Simulation summary

Crystal; Symmetry; Functional; Lowest direct quasiparticle bandgap at the evGW₀ level [eV]
Sn₂LiN₃; #36; evGW0 from r2SCAN; 2.21